Computed values

| compound | symmetry | functional | remark | result |
|---|---|---|---|---|
| Cs3Cr2SnCl9 | C2, monoclinic | r2SCAN+U+rVV10 | - | electron effective mass for density of states calculations 1.3 m₀; 300 K effective density of conduction-band states NC 3.5e+19 cm⁻³; E(next same-spin CB) − E(lowest CB) 0.97 eV; separation between Ec↑ and Ec↓ 1.93 eV; hole effective mass mp* 0.96 m₀; hole density-of-states effective mass 0.60 m₀ |
| cubic TiN (100) contact on rhombohedral GeTe (11-20) | - | r2SCAN+rVV10 with HSE06 band edges | this method failed a lab check: a barrier's change between two metals on one substrate | n-type SBH 0.260 eV |